First-principles data

Compound	Symmetry	Method	Result
rubidium magnesium silver telluride (RbMgAgTe2)	Cmme, #67	PET-MAD-S 1.6 (machine-learned potential)	cell volume V (20 atoms) 691.2 Å³
pyrite-type magnesium ditelluride	-	r²SCAN0	cell volume 351.0 Å³; number of atoms in the cell 12
Ca6SeS4	C2/m	HSE06 hybrid DFT	unit-cell volume (Z = 2) 563.4 Å³; volume per atom 25.61 Å³
strontium magnesium platinum oxide (Sr3MgPtO6)	R-3c, #167	DFT-LDA	cell volume (hexagonal axes, 66 atoms) 856.5 Å³
SnSi2O6	C222, #21	DFT (PBE)	unit cell volume 298.0 Å³; number of formula units Z 2; volume per atom 16.56 Å³
titanium aluminum nitride (TiAlN2)	P3m1, #156	PET-OMat-S (machine-learned potential)	volume of the unit cell (Z = 1) 46.14 Å³; volume per atom 11.53 Å³
V4Zn5 intermetallic	I4/mmm, #139	MACE-MPA-0 (machine-learned potential)	unit-cell volume (18 atoms) 250.8 Å³
scandium chromium fluoride (ScCrF5)	P4/nmm, #129	r²SCAN+U	cell volume (Z = 2) 220.4 Å³